At the r2SCAN level, Co1 S4 V2 (C2/m) shows a volume of the unit cell of 200.9 Å³, a number of formula units Z of 2 and a volume per atom of 14.35 Å³. According to PET-OMAD-S (machine-learned potential), C1 Mo2 N1 Ti2 (I4̄m2) has a volume of the unit cell of 147.7 Å³ and a number of formula units Z of 2. According to r2SCAN, Nd2TiO5 (Pnma) has a volume of the unit cell of 474.6 Å³, a number of formula units Z of 4 and a volume per atom of 14.83 Å³. At the r2SCAN level, Ti6CoNi (P-6m2) shows a volume of the unit cell (Z = 1) of 124.1 Å³. At the optB88-vdW level, C20H28Br2O4 (P21/c) shows a volume of the unit cell of 1027 Å³, a number of formula units Z of 2 and a volume per atom of 9.509 Å³. At the r2SCAN level, S7 Se5 U6 (Amm2) shows a volume of the unit cell of 788.8 Å³, a number of atoms in the cell of 36 and a volume per atom of 21.91 Å³. According to r2SCAN, O2 Rb1 Y1 (R3̄m) has a volume of the unit cell (hexagonal axes) of 205.1 Å³ and a number of formula units Z of 3. At the r2SCAN level, Ge1 Os2 Re2 Tc5 (Amm2) shows a volume of the unit cell (Z = 2) of 285.0 Å³. According to PET-OMat-S (machine-learned potential), Al2 Pd1 Pt8 (C2/m) has a volume of the unit cell (22 atoms) of 335.3 Å³. At the SOGGA level, Au1 Pt3 Zn2 (P4/mmm) shows a volume of the unit cell (Z = 1) of 86.80 Å³. According to PET-OMat-S (machine-learned potential), Zr2TiPt3GeSi2 (Imm2) has a volume of the unit cell (18 atoms) of 336.6 Å³ and a volume per atom of 18.70 Å³. At the PBEsol level, Ir5 Ni2 Pt3 (Cm) shows a volume of the unit cell of 274.3 Å³, a number of atoms in the cell of 20 and a volume per atom of 13.72 Å³. According to r2SCANh, B8 Cu16 Ga6 S32 Sn1 Zn1 (P4̄) has a volume of the unit cell of 1050 Å³, a number of atoms in the cell of 64 and a volume per atom of 16.41 Å³. According to r2SCAN, La2EuO2 (I4/mmm) has a volume of the unit cell of 307.8 Å³, a number of atoms in the cell of 10 and a volume per atom of 30.78 Å³. According to r2SCAN, YIrAs (Pnma) has a volume of the unit cell (Z = 4) of 225.0 Å³. At the PET-OMAD-S (machine-learned potential) level, C4 Ge1 Si3 (P3m1) shows a volume of the unit cell (8 atoms) of 85.82 Å³.